Crystal	Symmetry	Functional	Result
trigonal Au1 Ga3 Sc2	P3m1	DFT (PBEsol)	cell volume (6 atoms) 107.1 Å³
Bi2ScAlO6	P4/mmm	DFT (PBEsol)	cell volume V 118.0 Å³; number of formula units Z 1; volume per atom 11.80 Å³